According to PET-OMat-S (machine-learned potential), Pt2AgGa2 [P-3m1] has a lowest q = 0 optical phonon frequency ν_opt (minus sign if imaginary) of 67.34 1/cm. According to HSE06, NiAs-type IrSb has a mean density of states in a window of roughly ±0.2 eV centred on E_F of 0.358 states/eV per atom and a mean carrier speed at the Fermi energy of 10.10 10⁵ m/s. According to r2SCAN, Ag3Au4Ga2 [C2/m] has a resistivity–mean free path product along the worst axis of 14.4 ×10⁻¹⁶ Ω m². At the r2SCAN+U level, NiV2O6 [C2/c] (calculated at 300 K) shows a median mean free path (MFP) of heat-conducting phonons of 6.4 nm, a κ-weighted median phonon speed of 2.7 km/s and a median lifetime of heat-carrying phonons of 3.0 ps.